r2SCAN meta-GGA run on AlGaY4O (space group Cmcm, #63) finished: Y 4d PDOS per atom integrated over occupied states = 1.8, normalized first moment of the occupied Y 4d projected density of states about EF = -2.16 eV, Ga 4s PDOS per atom integrated over occupied states = 1.2, normalized first moment of the occupied Ga 4s projected density of states about EF = -6.15 eV, Ga 4p PDOS per atom integrated over occupied states = 2.7, normalized first moment of the occupied Ga 4p projected density of states about EF = -1.48 eV
r²SCAN+rVV10 run on HgCu2I3Br (space group Cm, #8) finished: Br 4p PDOS per atom integrated over occupied states = 5.6, occupied Br 4p band center relative to the valence band maximum = -3.64 eV
r2SCAN meta-GGA run on BaAg2Sn2 (space group P4/nmm) finished: Sn 5p PDOS per atom integrated over occupied states = 3.3, normalized first moment of the occupied Sn 5p projected density of states about EF = -2.22 eV
r2SCAN meta-GGA run on Ta2CrB6 (space group P6/mmm) finished: Ta 5d PDOS per atom integrated over occupied states = 3.9, normalized first moment of the occupied Ta 5d projected density of states about EF = -5.04 eV, Cr 3d PDOS per atom integrated over occupied states = 5.0, normalized first moment of the occupied Cr 3d projected density of states about EF = -2.72 eV, B 2p PDOS per atom integrated over occupied states = 2.5, normalized first moment of the occupied B 2p projected density of states about EF = -6.47 eV
r2SCAN meta-GGA run on Pr2Sm2O4Se3 (space group Amm2) finished: Se 4p PDOS per atom integrated over occupied states = 4.5, occupied Se 4p band center relative to the valence band maximum = -2.21 eV
r2SCAN meta-GGA run on hedyphane (Ca2Pb3As3O12Cl) finished: Pb 6s PDOS per atom integrated over occupied states = 1.9, occupied Pb 6s band center relative to the valence band maximum = -5.00 eV, Pb 6p PDOS per atom integrated over occupied states = 0.9, occupied Pb 6p band center relative to the valence band maximum = -3.04 eV, As 4s PDOS per atom integrated over occupied states = 0.5, occupied As 4s band center relative to the valence band maximum = -8.47 eV
r²SCAN+U run on CsUCl4 (space group C2/c) finished: Cs 5p PDOS per atom integrated over occupied states = 6.0, occupied Cs 5p band center relative to the valence band maximum = -8.25 eV, U 6d PDOS per atom integrated over occupied states = 1.9, U 5f PDOS per atom integrated over occupied states = 3.0, occupied U 5f band center relative to the valence band maximum = -0.59 eV, Cl 3p PDOS per atom integrated over occupied states = 5.4
r²SCAN+rVV10 run on InTlCs2I6 (space group R-3, #148) finished: Cs 5p PDOS per atom integrated over occupied states = 6.0, occupied Cs 5p band center relative to the valence band maximum = -7.70 eV, Tl 6s PDOS per atom integrated over occupied states = 1.9, occupied Tl 6s band center relative to the valence band maximum = -4.08 eV, Tl 6p PDOS per atom integrated over occupied states = 1.1, In 5s PDOS per atom integrated over occupied states = 1.1
r²SCAN+rVV10 run on Fr5AuO2Te (space group P4/mmm) finished: Te 5p PDOS per atom integrated over occupied states = 5.3, occupied Te 5p band center relative to the valence band maximum = -1.25 eV
r2SCAN meta-GGA run on C14 Laves phase Re2Sc finished: Sc 3d PDOS per atom integrated over occupied states = 1.8, normalized first moment of the occupied Sc 3d projected density of states about EF = -2.03 eV, Re 5d PDOS per atom integrated over occupied states = 6.0, normalized first moment of the occupied Re 5d projected density of states about EF = -3.03 eV
r²SCAN+rVV10 run on TiRb2Se3 (space group Cmcm, #63) finished: Rb 4p PDOS per atom integrated over occupied states = 6.0, occupied Rb 4p band center relative to the valence band maximum = -10.95 eV, Ti 3d PDOS per atom integrated over occupied states = 2.7, occupied Ti 3d band center relative to the valence band maximum = -2.21 eV, Se 4p PDOS per atom integrated over occupied states = 4.9, occupied Se 4p band center relative to the valence band maximum = -1.95 eV
r2SCAN meta-GGA run on Pd5Y2Ge2 (space group P4/mmm, #123) finished: Y 4d PDOS per atom integrated over occupied states = 1.9, normalized first moment of the occupied Y 4d projected density of states about EF = -2.86 eV, Pd 4d PDOS per atom integrated over occupied states = 9.3, normalized first moment of the occupied Pd 4d projected density of states about EF = -3.32 eV, Ge 4s PDOS per atom integrated over occupied states = 1.3, normalized first moment of the occupied Ge 4s projected density of states about EF = -9.55 eV
r2SCAN meta-GGA run on Zn2AuSc (space group F-43m, #216) finished: Sc 3d PDOS per atom integrated over occupied states = 2.4, normalized first moment of the occupied Sc 3d projected density of states about EF = -2.12 eV, Au 5d PDOS per atom integrated over occupied states = 9.6, normalized first moment of the occupied Au 5d projected density of states about EF = -5.16 eV, Zn 3d PDOS per atom integrated over occupied states = 10, normalized first moment of the occupied Zn 3d projected density of states about EF = -7.52 eV
r²SCAN+U run on PuPb2RbO6 (space group R3, #146) finished: Rb 4p PDOS per atom integrated over occupied states = 5.9, occupied Rb 4p band center relative to the valence band maximum = -9.60 eV, Pb 6s PDOS per atom integrated over occupied states = 1.8, occupied Pb 6s band center relative to the valence band maximum = -5.57 eV, Pb 6p PDOS per atom integrated over occupied states = 0.9, occupied Pb 6p band center relative to the valence band maximum = -3.05 eV
r2SCAN meta-GGA run on MgY3O (space group Pm-3m, #221) finished: Y 4d PDOS per atom integrated over occupied states = 2.2, normalized first moment of the occupied Y 4d projected density of states about EF = -1.39 eV, O 2p PDOS per atom integrated over occupied states = 4.9, normalized first moment of the occupied O 2p projected density of states about EF = -6.16 eV
r2SCAN meta-GGA run on Bi2PrO4I (space group P4/mmm, #123) finished: O 2p PDOS per atom integrated over occupied states = 5.0, occupied O 2p band center relative to the valence band maximum = -2.41 eV, I 5p PDOS per atom integrated over occupied states = 5.5, occupied I 5p band center relative to the valence band maximum = -1.30 eV
r2SCAN meta-GGA run on Ni4HfSc (space group F-43m, #216) finished: Sc 3d PDOS per atom integrated over occupied states = 2.0, normalized first moment of the occupied Sc 3d projected density of states about EF = -2.45 eV, Hf 5d PDOS per atom integrated over occupied states = 3.2, normalized first moment of the occupied Hf 5d projected density of states about EF = -2.73 eV, Ni 3d PDOS per atom integrated over occupied states = 8.8, normalized first moment of the occupied Ni 3d projected density of states about EF = -2.22 eV
r2SCAN meta-GGA run on Ca2RhPd3As4 (space group P-4m2) finished: As 4p PDOS per atom integrated over occupied states = 3.8, normalized first moment of the occupied As 4p projected density of states about EF = -3.96 eV
r2SCAN meta-GGA run on Pd2Ca2As (space group Immm, #71) finished: Pd 4d PDOS per atom integrated over occupied states = 9.5, normalized first moment of the occupied Pd 4d projected density of states about EF = -3.13 eV, As 4s PDOS per atom integrated over occupied states = 1.8, normalized first moment of the occupied As 4s projected density of states about EF = -11.22 eV, As 4p PDOS per atom integrated over occupied states = 4.3, normalized first moment of the occupied As 4p projected density of states about EF = -3.27 eV
r2SCAN meta-GGA run on HfFe4Ga (space group F-43m) finished: Hf 5d PDOS per atom integrated over occupied states = 3.3, normalized first moment of the occupied Hf 5d projected density of states about EF = -2.50 eV, Fe 3d PDOS per atom integrated over occupied states = 6.8, normalized first moment of the occupied Fe 3d projected density of states about EF = -2.34 eV, Ga 4s PDOS per atom integrated over occupied states = 1.2, normalized first moment of the occupied Ga 4s projected density of states about EF = -7.23 eV
r²SCAN+rVV10 run on K2GeSe3 (space group P-1) finished: K 3p PDOS per atom integrated over occupied states = 6.0, occupied K 3p band center relative to the valence band maximum = -13.01 eV, Ge 4s PDOS per atom integrated over occupied states = 1.3, occupied Ge 4s band center relative to the valence band maximum = -9.08 eV, Ge 4p PDOS per atom integrated over occupied states = 2.3, Se 4p PDOS per atom integrated over occupied states = 4.8
r2SCAN meta-GGA run on Al2ZnAgY4 (space group R-3m, #166) finished: Y 4d PDOS per atom integrated over occupied states = 2.2, normalized first moment of the occupied Y 4d projected density of states about EF = -1.90 eV, Ag 4d PDOS per atom integrated over occupied states = 9.7, normalized first moment of the occupied Ag 4d projected density of states about EF = -5.11 eV, Zn 3d PDOS per atom integrated over occupied states = 9.9, normalized first moment of the occupied Zn 3d projected density of states about EF = -7.31 eV
r²SCAN+rVV10 run on HgCeTlSe3 (space group Cmcm, #63) finished: Hg 5d PDOS per atom integrated over occupied states = 9.9, occupied Hg 5d band center relative to the valence band maximum = -7.85 eV, Se 4p PDOS per atom integrated over occupied states = 4.6, occupied Se 4p band center relative to the valence band maximum = -2.79 eV
r²SCAN+rVV10 run on LaAg2CsBr6 (space group C2/m, #12) finished: Cs 5p PDOS per atom integrated over occupied states = 6.0, occupied Cs 5p band center relative to the valence band maximum = -7.62 eV, Ag 4d PDOS per atom integrated over occupied states = 9.9, occupied Ag 4d band center relative to the valence band maximum = -2.46 eV, La 5d PDOS per atom integrated over occupied states = 1.6, La 4f PDOS per atom integrated over occupied states = 0.2